Formula & Symmetry & Method & Result \\
\hline
InGaO$_{3}$ & Cm, no. 8 & PBEsol & cell volume V (Z = 4) 238.4 Å³; volume per atom 11.92 Å³ \\
Y2CoPtB & P4/mmm & MS-PBEl & cell volume V 92.49 Å³; number of atoms in the cell 5 \\
w-indium mononitride & - & PBEsol & cell volume V (4 atoms) 61.90 Å³; volume per atom 15.48 Å³ \\
Ba$_{2}$NbO(PO$_{4}$)$_{2}$F & P2$_{1}$, no. 4 & r²SCAN & cell volume V (30 atoms) 461.4 Å³; volume per atom 15.38 Å³ \\
B$_{8}$O & P2$_{1}$/m, no. 11 & r²SCAN & cell volume V 398.0 Å³; number of formula units Z 6 \\
Rh$_{4}$PtGa$_{5}$ & P4/mmm, no. 123 & MACE-MPA-0 (machine-learned potential) & cell volume V (Z = 1) 142.3 Å³; volume per atom 14.23 Å³ \\
LiAgCuAlSe$_{4}$ & I$\bar{4}$, no. 82 & r2SCAN+rVV10 & cell volume V 361.6 Å³; number of atoms in the cell 16 \\
AlSn$_{4}$S$_{6}$ & Cc, no. 9 & r2SCAN+rVV10 & cell volume V (Z = 4) 1154 Å³ \\